- GaLiGeO4 (R-3, rhombohedral), at a temperature of 300 K: r²SCAN lattice thermal conductivity within one 100 nm grain (a) 3.4 W/(m K), lattice thermal conductivity within one 100 nm grain (b) 3.4 W/(m K), lattice thermal conductivity within one 100 nm grain (c) 4.9 W/(m K)
- Ta2ON2 (Imm2, orthorhombic): r²SCAN net magnetic moment 0.00 μB per atom
- Pd2ThS4 (I41/a): r2SCAN with the gap of HSE06, with independent particles film's extinction coefficient k at 248 nm 1.61, film's refractive index n at 248 nm 2.49
- Ga5AgSe8 (P-42m, tetragonal): r²SCAN r2SCAN gap without the coupling 0.94 eV
- Bi2Mg2La (P-3m1, trigonal): r2SCAN+rVV10 quadrupole coupling size (Mg) 0.573 MHz, highest NQR line (Mg) 0.172 MHz, field gradient Vzz (Bi) -2.42 ×10²¹ V/m², field gradient's asymmetry (Bi) 0.00, quadrupole coupling size (Bi) 24.7 MHz, highest NQR line (Bi) 4.11 MHz
- GaZnPt (Cm, monoclinic): r²SCAN absorption of a small sphere in water (400 to 700 nm) 27 μm²/μm³, absorption of a small sphere in water (700 to 1350 nm) 2.7 μm²/μm³
- Sn4Ag3Cu3Si6P12 (R3m, rhombohedral): HSE calculated least direct gap 0.57 eV, density 4.72 g/cm³
- Ni8Sc3Ca (R3m, rhombohedral): r²SCAN mean Bader basin volume (Ca) 11.7 Å³, mean Bader basin volume (Sc) 10.9 Å³, mean Bader basin volume (Ni) 15.1 Å³
- C14H13N3O4S2 (P-1, triclinic): r2SCAN+rVV10 energy above hull 244 meV/atom, cohesive energy 4.94 eV/atom, density 1.67 g/cm³
- Au2Eu3 (R-3, rhombohedral): r²SCAN plasma frequency 1.82 eV, rms Fermi velocity 2.28 ×10⁵ m/s, resistivity times mean free path 40.4 ×10⁻¹⁶ Ω m², lowest plasma frequency 1.71 eV, highest plasma frequency 1.88 eV, resistivity times mean free path along best axis 40.2 ×10⁻¹⁶ Ω m²
- TaAg2Cu3 (P4mm), at 4 GPa: EAM (force field) (remark: doubtful: it relaxed to a cell whose proportions differ from the given one's by over 8%; without LO-TO splitting) highest zone-center phonon frequency 235 cm⁻¹
- pyrite-type CdO2: vdW-DF-C09 calculated band gap 1.30 eV
- RuCoMnSb (F-43m, cubic): r²SCAN shear modulus 75.5 GPa, Young's modulus 200 GPa, Poisson ratio 0.32, density 9.79 g/cm³, hydrostatic bulk modulus 187 GPa, universal anisotropy index 1.0
- Fe2Se3O9 (P63/m, hexagonal): revPBE+D3 (remark: D3 may have made this false; in its own antiferromagnetic order) net magnetic moment 0.00 μB per atom
- Sn2CaBaO6 (010) surface (Pmn21, orthorhombic), 2 O termination above BaSn2O, from the bulk band edges: HSE surface ionization energy 6.91 eV
- LaIrCuAl5 (Imm2): r²SCAN nearest neighbours (Cu–Al) 2.34 Å, nearest neighbours (Ir–Al) 2.38 Å, nearest neighbours (La–Cu) 3.20 Å